Calculated properties

1. Nb2NiB2H (P4/mbm): r2SCAN net magnetic moment 0.00 μB/formula unit
2. K2Cu4O(SO4)4 (P-42_1c): r²SCAN+U total magnetic moment 0.00 μB per formula unit
3. CrNi2 (P63/mmc): PBEsol (remark: doubtful) total magnetic moment 0.22 μB per formula unit
4. EuB2O4Cl (P-1): r2SCAN total magnetic moment 6.0 μB per formula unit
5. La2Th (Immm): r²SCAN+rVV10 magnetic moment 0.00 μB per formula unit
6. Mn2VTe5 (Cc): r²SCAN+rVV10 (remark: the magnetic order is undecided) magnetic moment 3.00 μB per formula unit
7. SrPtGa4Si2 (R-3m): r²SCAN+rVV10 total magnetic moment 0.00 μB/formula unit
8. MnFe3Pt2Co2 (Pmmm): PBE (remark: another spin order may be lower) total magnetic moment 14.98 μB/formula unit
9. ScI3 (R-3): HSE06+D3 magnetic moment per formula unit 0.00 μB
10. Dy2FeB6 (Pmma): r2SCAN (remark: 4f moments left out) total spin moment 0.00 μB/formula unit
11. CsH (Cmcm): r2SCAN total spin moment 0.00 μB/formula unit
12. LuNbSi (P4/nmm): r2SCAN (remark: the magnetic order is undecided) net magnetic moment 0.61 μB/formula unit
13. Sr2RhSbO6 (P2_1/c): PBE magnetic moment 0.00 μB per formula unit
14. Ca2MoCrO6 (P4/mmm): r2SCAN total spin moment per formula unit 0.00 μB
15. FeMoO4 (Cmmm): r²SCAN+U magnetic moment 0.00 μB/formula unit
16. Ru6Co6Cu3Ni (Fmm2): r2SCAN (remark: another spin order may be lower) total spin moment per formula unit 16.12 μB
17. CsFe2F6 (Imma): HSE06 magnetic moment 0.00 μB/formula unit
18. La2Pt2Sn (Immm): r2SCAN magnetic moment per formula unit 0.00 μB
19. Ba3V2O8 (R-3m): r2SCAN net moment 0.00 μB/formula unit
20. MnZnSe2 (P3m1): PBE (remark: other calculations of this phase find no net moment) total spin moment 5.0 μB per formula unit
21. YHg2 (P6/mmm): r2SCAN total magnetic moment 0.2 μB per formula unit
22. Ta2GaC MAX phase (P63/mmc): r2SCAN net moment 0.00 μB/formula unit
23. Ac3NiAl2O9 (P-3m1): r²SCAN+U magnetic moment 1.00 μB/formula unit
24. Pb2ZnOsO6 (I4/m): OFR2 (remark: another spin order may be lower) net moment 1.88 μB/formula unit
25. TiNi6Ga (P4/mmm): PBEsol total spin moment 0.00 μB/formula unit
26. ZnC2O4 (P2_1/c): r²SCAN+rVV10 total spin moment 0.00 μB per formula unit
27. Co3CuGa4 (P4/mmm): r2SCAN total magnetic moment 0.00 μB/formula unit
28. MgCuO3 (R-3): AM05 (remark: another spin order may be lower) magnetic moment per formula unit 1.0 μB
29. Cs2Se5 (P212121): r²SCAN+rVV10 total spin moment per formula unit 0.00 μB
30. CaNiGa4 (Cmcm): r2SCAN total spin moment 0.00 μB per formula unit
31. ThRh3 (Pm-3m): PBE0 magnetic moment per formula unit 0.00 μB
32. In2ZrN2 (P-3m1): r2SCAN net magnetic moment 0.00 μB/formula unit